Simulation summary

Q: What does r2SCAN give for CsAuMnTe2 (space group Cmme) (remark: not the ground state)?
A: The net moment is 5.0 μB/formula unit.

Q: What does PBEsol give for Co3Al2Si (space group P4/mmm)?
A: The total spin moment is 1.12 μB/formula unit.